DFT results

* C12H17BO4S (#2): r2SCAN + spin-orbit coupling r2SCAN+SOC band gap 3.62 eV
* TlRbS4 (#1): r2SCAN + spin-orbit coupling r2SCAN+SOC band gap 1.70 eV
* ScLa2Na3Se6 (#12): r2SCAN + spin-orbit coupling r2SCAN+SOC band gap 2.11 eV